First-principles data

Tl2Pb2NpO6 (No. 12) was studied in r²SCAN+U, where its net moment equals 0.09 μB per atom.
NbNiRuPt (No. 47) was studied in r²SCAN, where its net moment equals 0.17 μB per atom.
Within GGA-PBEsol, PdRuF6 (No. 148) (+0.5% biaxial strain in the (0001) plane) (remark: doubtful: two programs disagree under PBEsol) is found to have a net moment of 0.00 μB per atom.
Within r²SCAN+rVV10, Y6MnBr10 (P-1) is found to have a net moment of 0.00 μB per atom.
Pd5GaAs (P4/mmm) was studied in r²SCAN, where its net moment equals 0.00 μB per atom.
Within r²SCAN, Rh2CoAl3 (No. 123) is found to have a net moment of 0.08 μB per atom.
Within r²SCAN, CaLaMgSbO6 (Pc) is found to have a net moment of 0.00 μB per atom.
Re6C2N (No. 63) was studied in r²SCAN, where its net moment equals 0.00 μB per atom.
Within HSE, MnCN2 (No. 194) (remark: not the ground state) is found to have a net moment of 1.25 μB per atom.
In7Re(BO3)8 (No. 2) was studied in r²SCAN (remark: the magnetic order is undecided), where its net moment equals 0.05 μB per atom.
Within r²SCAN, TlEu(SO4)2 (P2/c) is found to have a net moment of 0.50 μB per atom.
Within r²SCAN, Ca3PbSe4 (Pmmm) is found to have a net moment of 0.00 μB per atom.
Within r²SCAN, Cu2ZnSiTe3S (No. 8) is found to have a net moment of 0.00 μB per atom.
SnMoN (No. 129) was studied in r²SCAN+rVV10 (remark: the magnetic order is undecided), where its net moment equals 0.44 μB per atom.
TlCdMnCl5 (No. 15) was studied in r²SCAN+U+rVV10, where its net moment equals 0.00 μB per atom.
TaRuPt2 (I4/mmm) was studied in r²SCAN, where its net moment equals 0.28 μB per atom.